| formula | symmetry | method | result |
|---|---|---|---|
| cubic MgNi2Al intermetallic | Fm-3m | OFR2 | unit cell volume 198.8 Å³; number of formula units Z 4 |
| tetragonal Ag2WS4 (silver tetrathiotungstate) | I-42m | r²SCAN+rVV10 | cell volume (Z = 2) 335.3 Å³ |
| NaSr2SbO | P4/mmm | r²SCAN+rVV10 | unit cell volume (5 atoms) 121.6 Å³ |
| monoclinic ordered SnS1.75Se0.25 | Pm | LDA | cell volume V (12 atoms) 263.3 Å³ |
| orthorhombic Ti2GeO6 | C222 | vdW-DF-cx | unit cell volume (18 atoms) 335.8 Å³ |
| tetragonal HfAuCu intermetallic | P4/nmm | TM | cell volume V (Z = 2) 98.27 Å³; volume per atom 16.38 Å³ |
| orthorhombic CsCuBr3 (cesium tribromocuprate(II)) | C2221 | r²SCAN+rVV10 | unit-cell volume (Z = 8) 1198 Å³ |
| tetragonal Nb3MoAl4 intermetallic | I4mm | TM | volume of the conventional unit cell 264.7 Å³; number of formula units Z 2; volume per atom 16.55 Å³ |